Calculated properties

Within r2SCAN and HSE06, hexagonal Sm3MnGaS7 (P63) (remark: signs depend on the cell's orientation) is found to have a piezoelectric stress coefficient (e14) of -0.02 C/m², a piezoelectric stress coefficient (e15) of 0.07 C/m², a piezoelectric stress coefficient (e31) of 0.06 C/m² and a piezoelectric stress coefficient (e33) of -1.42 C/m².